Computed values

Calculations on SrBrCl (F-43m) with DFT (LDA) (remark: doubtful: it includes the strain energy of another functional's geometry) yield an energy relative to the composition-weighted average of SrCl₂ and SrBr₂ in their Fm-3m forms of 18.64 meV per atom.